Calculated properties

Calculations on Li2RuO3 (Immm) with DFT-PBEsol (remark: doubtful) yield a cell volume per atom of 9 Å3/atom.
Calculations on MgPd4Ag4 (I4/mmm) with DFT (r2SCAN) yield a cell volume per atom of 16 Å3/atom.
With DFT (r2SCAN), we obtain for FeAl5 (I4/mcm) a cell volume per atom of 16 Å3/atom.
With r2SCAN+rVV10, we obtain for TlBiCdCl6 (P-31c) a cell volume per atom of 31 Å3/atom.